Compound  Symmetry  Method  Result  measured
orthorhombic zinc fluoride  Cmce, orthorhombic  r²SCAN+rVV10 shifted to the HSE06 gap  refractive index in the long-wavelength limit 1.49; electronic part of the relative permittivity (ε_el) 2.23; n at 589 nm 1.50; Δn(λ → ∞) 0.054; optical birefringence at 589 nm 0.056; Abbe number V_d 88  ZnF2 (rutile, P42/mnm): refractive index 1.497 (single crystal)
cubic manganese vanadium sulfide (MnV4S8)  F-43m, cubic  r²SCAN shifted to the HSE06 gap  refractive index in the long-wavelength limit 3.45; electronic part of the relative permittivity (ε_el) 11.9; n at 589 nm 4.01; E_onset (direct absorption, α = 1/μm) 1.31 eV; calculated absorption threshold measured from the band-gap energy 0.10 eV; E_onset (direct absorption, α = 10/μm) 1.48 eV  -
KPbSbBr6  P-31c  r²SCAN+rVV10 shifted to the HSE06 gap  refractive index in the long-wavelength limit 2.09; electronic part of the relative permittivity (ε_el) 4.38; n at 589 nm 2.21; Δn(λ → ∞) 0.028; optical birefringence at 589 nm 0.036; Abbe number V_d 12  -
trigonal I2Pb2Te  P-3m1, trigonal  r²SCAN shifted to the HSE06 gap + SOC  refractive index in the long-wavelength limit 3.32; electronic part of the relative permittivity (ε_el) 11.0; n at 589 nm 4.65; Δn(λ → ∞) 0.196; optical birefringence at 589 nm 0.399; E_onset (direct absorption, α = 1/μm) 1.18 eV  -
orthorhombic Au2Na4PSb  Amm2, orthorhombic  r²SCAN shifted to the HSE06 gap  refractive index in the long-wavelength limit 3.49; electronic part of the relative permittivity (ε_el) 12.2; n at 589 nm 3.12; Δn(λ → ∞) 1.534; optical birefringence at 589 nm 2.331; E_onset (direct absorption, α = 1/μm) 1.05 eV  -
triclinic C13H11ClF2N2O3  P-1, triclinic  r²SCAN+rVV10 shifted to the HSE06 gap  refractive index in the long-wavelength limit 1.75; electronic part of the relative permittivity (ε_el) 3.07; n at 589 nm 1.82; Δn(λ → ∞) 0.468; optical birefringence at 589 nm 0.577; Abbe number V_d 14  -
triclinic thallium mercury manganese chloride (TlHgMn2Cl8)  P-1, triclinic  r²SCAN+U+rVV10 shifted to the HSE06 gap  refractive index in the long-wavelength limit 2.84; electronic part of the relative permittivity (ε_el) 8.05; n at 589 nm 1.96; Δn(λ → ∞) 1.623; optical birefringence at 589 nm 0.123; E_onset (direct absorption, α = 1/μm) 0.53 eV  -
monoclinic Fe2O5Te  P2_1/c, monoclinic  r²SCAN+U shifted to the HSE06 gap  refractive index in the long-wavelength limit 2.20; electronic part of the relative permittivity (ε_el) 4.83; n at 589 nm 2.30; Δn(λ → ∞) 0.058; optical birefringence at 589 nm 0.059; Abbe number V_d 15  -
rhombohedral BrCl3Na4O12  R3, rhombohedral  r²SCAN shifted to the HSE06 gap  refractive index in the long-wavelength limit 1.64; electronic part of the relative permittivity (ε_el) 2.68; n at 589 nm 1.66; Δn(λ → ∞) 0.018; optical birefringence at 589 nm 0.020; Abbe number V_d 48  -
KAmSiSe4  P21  r²SCAN+rVV10 shifted to the HSE06 gap  refractive index in the long-wavelength limit 2.38; electronic part of the relative permittivity (ε_el) 5.66; n at 589 nm 2.26; Δn(λ → ∞) 0.201; optical birefringence at 589 nm 0.107; E_onset (direct absorption, α = 1/μm) 1.62 eV  -
orthorhombic AuCaSeTe2Y  Cmcm, orthorhombic  r²SCAN+rVV10 shifted to the HSE06 gap  refractive index in the long-wavelength limit 3.07; electronic part of the relative permittivity (ε_el) 9.43; n at 589 nm 3.67; Δn(λ → ∞) 0.165; optical birefringence at 589 nm 0.230; E_onset (direct absorption, α = 1/μm) 1.76 eV  -
tetragonal barium platinum chloride (BaPtCl4)  I-4m2, tetragonal  r²SCAN+rVV10 shifted to the HSE06 gap  refractive index in the long-wavelength limit 1.80; electronic part of the relative permittivity (ε_el) 3.22; n at 589 nm 1.83; Δn(λ → ∞) 0.181; optical birefringence at 589 nm 0.198; Abbe number V_d 32  -
hexagonal cesium manganese hydride (Cs2MnH6)  P6_3mc, hexagonal  r²SCAN shifted to the HSE06 gap  refractive index in the long-wavelength limit 1.75; electronic part of the relative permittivity (ε_el) 3.07; n at 589 nm 1.81; Δn(λ → ∞) 0.021; optical birefringence at 589 nm 0.025; Abbe number V_d 19  -
monoclinic Ag(C8H6ON4S)(PF6)  Cm, monoclinic  r²SCAN+rVV10 shifted to the HSE06 gap  refractive index in the long-wavelength limit 1.78; electronic part of the relative permittivity (ε_el) 3.18; n at 589 nm 1.85; Δn(λ → ∞) 0.153; optical birefringence at 589 nm 0.202; E_onset (direct absorption, α = 1/μm) 2.70 eV  -
C16H24N6O6S2  P-1  r²SCAN+rVV10 shifted to the HSE06 gap  refractive index in the long-wavelength limit 1.70; electronic part of the relative permittivity (ε_el) 2.90; n at 589 nm 1.74; Δn(λ → ∞) 0.266; optical birefringence at 589 nm 0.299; Abbe number V_d 30  -
monoclinic AtClGa  C2/m, monoclinic  r²SCAN shifted to the HSE06 gap + SOC  refractive index in the long-wavelength limit 2.24; electronic part of the relative permittivity (ε_el) 5.00; n at 589 nm 2.57; Δn(λ → ∞) 0.480; optical birefringence at 589 nm 0.870; E_onset (direct absorption, α = 1/μm) 2.13 eV  -